DFT results

When Pd2SrGe [R-3m] is calculated with PBEsol with the coupling to phonons, the Sommerfeld coefficient γ is 7.06 mJ/(mol K²).